DFT results

| compound | symmetry | case | functional | remark | result |
|---|---|---|---|---|---|
| amorphous Bi₁₃.₉Al₇.₅W₃.₆Te₁₀.₇O₆₄.₃ | - | - | r2SCAN+rVV10 | a learned potential made the glass | electronic dielectric constant 4.25; static dielectric constant 19.4 |
| Na2MnI2Br2 | Cmmm | - | r2SCAN+U+rVV10 | - | electrons per atom (filled shells, Mn 3d) 5.2; band centre from the valence band top (filled shells, Mn 3d) -3.83 eV; electrons per atom (filled shells, I 5p) 5.6; band centre from the valence band top (filled shells, I 5p) -1.79 eV; electrons per atom (filled shells, Br 4p) 5.7; band centre from the valence band top (filled shells, Br 4p) -2.41 eV |
| rhombohedral MgS (011̄2) surface | R3m, #160 | a half layer of Mg termination above S, Mg, S and Mg, from the bulk band edges | r²SCAN | - | surface electron affinity 3.18 eV |
| CsIrF6 | R-3m | +1.5% uniaxial strain along [0001] | r²SCAN | - | volume 18.5 Å³/atom |
| SrCuScS3 | Cmcm | Dy on Sr's site, in the growth that favours it most | r2SCAN with HSE06 band edges | - | formation energy with Fermi level at valence band top (charge +1) -0.40 eV; formation energy with Fermi level at valence band top (charge 0) 1.45 eV |
| monoclinic La₆RuPt₃ | P2₁/c, #14 | - | r²SCAN | - | electrons per atom (filled shells, Pt 5d) 8.9; band centre from the Fermi level (filled shells, Pt 5d) -3.52 eV |
| tetragonal MgRuGa₅ | P4/mmm, #123 | - | r²SCAN | - | absorption of a small sphere in water (400 to 700 nm) 12 μm²/μm³; absorption of a small sphere in water (700 to 1350 nm) 4.3 μm²/μm³ |
| triclinic AgTlSnCl₃F₃ | P1, #1 | - | r²SCAN | - | density 4.537 g/cm³; mean distance to the nearest neighbour 2.281 Å; lattice constant a 6.122 Å; lattice constant b 6.146 Å; lattice constant c 6.542 Å; mean distance from F to its nearest neighbour 1.982 Å |
| hexagonal DyPt₄In₄ (0001) surface | P6₃/mmc, #194 | - | r²SCAN | - | work function 4.40 eV |
| SrAu8Zn4 | I4/mmm | - | Meep, on r2SCAN | - | wire-grid extinction ratio at 365 nm 15.0 dB; wire-grid transmittance at 365 nm 59 % |
| monoclinic AgB₂PO₆ | C2/c, #15 | - | r2SCAN+rVV10 | - | bulk modulus 47 GPa |
| tetragonal K₂CaYbP₂ | P4̄m2, #115 | - | HSE06 | - | computed least direct gap 1.65 eV; computed band gap with spin-orbit coupling 1.04 eV; computed least direct gap with spin-orbit coupling 1.10 eV |
| Tl5GaBr6 | C2/m | - | r2SCAN+rVV10 | - | mean Bader basin volume (Tl) 32.7 Å³; mean Bader basin volume (Ga) 24.9 Å³; mean Bader basin volume (Br) 38.3 Å³ |
| rhombohedral Gd₆TaO₁₂ | R3̄, #148 | - | MACE-MPA-0 (machine-learned potential) | - | volume 14.3 Å³/atom |
| η-Nb₃Cr₃C (1 0 0) surface | - | a half layer of Cr₂C₂ termination above 2 Cr | r²SCAN | - | tensile surface stress averaged over directions 0.1 N/m |
| orthorhombic ZnMoTeO₆ | P2₁2₁2, #18 | negative charge carriers (e⁻) | HSE06 + SOC | - | Seebeck coefficient at 600 K (doping 1e+18 per cm³) -731 μV/K; Seebeck coefficient at 600 K (doping 1e+19 per cm³) -533 μV/K; Seebeck coefficient at 600 K (doping 1e+20 per cm³) -336 μV/K; Seebeck coefficient at 600 K (doping 1e+21 per cm³) -154 μV/K |
| hexagonal Mo₂Si₂C | P6₃/mmc, #194 | - | r²SCAN | - | phonon-limited resistivity at 300 K 43.4 μΩ cm |
| rhombohedral ordered PbS₀.₂₅Te₀.₇₅ | R3m, #160 | - | LDA | - | computed smallest direct gap 0.442 eV |
| Ta₂Si(101)/NbSb₂(001), coincidence cell 2 | - | - | r2SCAN+rVV10 | - | work of separation 3.44 J/m²; shortest distance across 2.51 Å; contact potential 0.349 eV |
| orthorhombic LiGaSSe | I2₁2₁2₁, #24 | ε_biax = -2% in the (010) plane | r²SCAN | - | lowest optical phonon at the zone centre (negative if imaginary) 90.59 cm⁻¹ |
| Y4MnGa12 | Im-3m | - | r2SCAN + SOC | - | orbital moments (spins along a, Mn) 0.010 μB |
| 3R-MoSe₂ | - | temperature: 300 K | r2SCAN+rVV10 | - | median speed (heat carriers along the worst direction) 1.3 km/s; median lifetime (heat carriers along the worst direction) 110 ps |
| cubic GdN | Fm3̄m, #225 | - | r²SCAN | - | electrons per atom (filled shells, Gd 5d) 1.4; band centre from the Fermi level (filled shells, Gd 5d) -2.26 eV; electrons per atom (filled shells, Gd 4f) 7.0; band centre from the Fermi level (filled shells, Gd 4f) -3.79 eV; electrons per atom (filled shells, N 2p) 4.1; band centre from the Fermi level (filled shells, N 2p) -2.10 eV |
| tetragonal Ti₃Zn₂Ga | P4/mmm, #123 | ε_biax = +1.5% in the (001) plane | AM05 | - | volume 15.1 Å³/atom |